DFT results

When orthorhombic Sc₆Ru₅Pt (Immm) is calculated with r²SCAN, the occupation n_3d per Sc atom is 1.8, the E_F-referenced center of mass of the occupied Sc 3d partial DOS is -1.92 eV, the occupation n_4d per Ru atom is 7.6, the E_F-referenced center of mass of the occupied Ru 4d partial DOS is -1.68 eV, the occupation n_5d per Pt atom is 9.0 and the E_F-referenced center of mass of the occupied Pt 5d partial DOS is -3.74 eV.

We ran r2SCAN with HSE06 band edges on a vacancy on the Sn sublattice (V_Sn) in monoclinic AgSnO(AsO₄) (C2/c) (atomic chemical potentials pinned by the products of host decomposition) and found that its energy of formation for net charge +1 with the electron chemical potential at the VBM is 5.13 eV, its energy of formation for net charge -1 with the electron chemical potential at the VBM is 5.73 eV and its energy of formation for net charge -2 with the electron chemical potential at the VBM is 6.14 eV.

When rhombohedral AuAlSe₂ (R3̄m) is calculated with rev-vdW-DF2, the incompressibility is 62 GPa.

When orthorhombic RhPdSn (Pnma) is calculated with r²SCAN, the incompressibility is 169 GPa.

We ran vdW-DF3-opt1 on tetragonal MgHgTe₂ (P4̄m2) (+1% biaxial strain parallel to (001), zero out-of-plane strain) and found that its wavenumber of the lowest-lying optical phonon at the Brillouin zone centre (negative if imaginary) is 29.11 cm^-1.

When Ba3Sr2Au4 (C2/m) is calculated with r²SCAN, the imaginary part of the dielectric constant due to interband transitions at 3 eV is 0.58 and the imaginary part of the dielectric constant due to interband transitions at 5 eV is 5.4.

We ran r2SCAN+rVV10 on tetragonal BaAl₂Se₄ (P4/nbm) and found that its density of states effective mass for electrons is 0.52 m0, its conduction band effective density of states N_c at room temperature is 9.5e+18 cm⁻³, its energy offset of the second conduction band from the first is 0.40 eV, its effective mass of holes is 1.2 m0, its hole density-of-states effective mass is 3.8 m0 and its 300 K effective density of valence-band states N_V is 1.9e+20 cm⁻³.

When electrons in Ba2CaIn2O6 (I4/mmm) is calculated with r2SCAN + SOC, the thermoelectric power (TEP) at room temperature with doping of 1e+18 per cubic centimetre is -366 μV/K, the thermoelectric power (TEP) at room temperature with doping of 1e+19 per cubic centimetre is -180 μV/K and the thermoelectric power (TEP) at room temperature with doping of 1e+20 per cubic centimetre is -59 μV/K.

We ran r²SCAN on the (111) CsCl-type LaHg surface (Pm3̄m) (top layer La, then Hg and, on the other side, top layer Hg, then La) and found that its mean surface energy γ is 0.88 J/m2 and its average tensile surface stress (τ_11 + τ_22)/2 is 0.9 N/m.

We ran r2SCAN+rVV10 on tetragonal PdV₂Te₄ (I4₁/amd) and found that its formation energy per atom is -0.41 eV per atom.

When tetragonal LaIr₄Sn₆ (I4̄2m) is calculated with r²SCAN, the worst-axis resistivity scaling figure of merit ρ_0 × λ is 113 ×10⁻¹⁶ Ω m².

When RbKAsH (Cm) is calculated with r2SCAN+rVV10, the effective hole mass parallel to b is 1.8 m0, the effective mass of holes at 4° to the a-axis is 4.7 m0 and the effective mass of holes at 4° to the ab-plane normal is 9.1 m0.

When orthorhombic Mn₃Pd₅ (Cmmm) is calculated with r²SCAN, the plasma frequency is 4.57 eV, the root-mean-square Fermi velocity is 6.51 ×10⁵ m/s, the λ × ρ_0 is 16.1 ×10⁻¹⁶ Ω m², the minimum plasma energy ħω_p is 4.35 eV, the largest principal value of ω_p is 4.70 eV and the ρ × λ (best axis) is 15.4 ×10⁻¹⁶ Ω m².

When tetragonal Ba₅SnI₄ (I4/m) is calculated with r2SCAN+rVV10, the R(450 nm) is 20 %, the R(550 nm) is 20 %, the R(633 nm) is 25 % and the R(650 nm) is 26 %.

We ran r2SCAN+rVV10 on tetragonal YMoSi (P4/nmm) and found that its net magnetization is 0.13 μ_B/atom.

When tetragonal Zn₃Co (I4/mmm) is calculated with HSE06, the volume per atom is 12.7 Å³ per atom.

When holes in BiInO3 (R3c) is calculated with HSE06 + SOC, the max. power factor/τ (T = 300 K) is 30 ×10¹⁰ W/(m K² s), the max. power factor/τ (T = 600 K) is 40 ×10¹⁰ W/(m K² s) and the max. power factor/τ (T = 900 K) is 39 ×10¹⁰ W/(m K² s).

When monoclinic SrAg₇F₁₂ (Cm) is calculated with r²SCAN, the occupation n_4d per Ag atom is 9.7, the E_F-referenced center of mass of the occupied Ag 4d partial DOS is -1.98 eV, the occupation n_2p per F atom is 5.7 and the E_F-referenced center of mass of the occupied F 2p partial DOS is -3.98 eV.

When RbCaZnBr5 (C2/c) is calculated with r2SCAN+rVV10, the energy above the ground-state hull is 25 meV/atom, the E_coh is 3.26 eV per atom and the crystal density is 3.62 g cm⁻³.

We ran r²SCAN on monoclinic Y₃NiPd (C2/m) and found that its R(450 nm) is 51 %, its R(550 nm) is 56 %, its R(633 nm) is 55 % and its R(650 nm) is 56 %.

We ran r²SCAN on tetragonal ZrSnTe (P4/nmm) and found that its resistivity at room temperature with current parallel to a is 23 μΩ cm and its electrical resistivity along the c axis at room temperature is 220 μΩ cm.

We ran PBEsol on cubic BaCuSi (P2₁3) and found that its volume per atom is 23.2 Å³ per atom.

We ran HSE06 on the (110) cubic MgCd₃Se₄ surface (P4̄3m) (top layer MgCdSe₂, then Cd₂Se₂, from the bulk band edges) and found that its VBM depth below vacuum is 6.42 eV.

We ran r²SCAN on Mg2Au3Zn (P4/mmm) and found that its plasma frequency is 8.10 eV, its root-mean-square Fermi velocity is 13.1 ×10⁵ m/s, its λ × ρ_0 is 10.1 ×10⁻¹⁶ Ω m², its minimum plasma energy ħω_p is 7.16 eV, its largest principal value of ω_p is 8.53 eV and its ρ × λ (best axis) is 9.25 ×10⁻¹⁶ Ω m².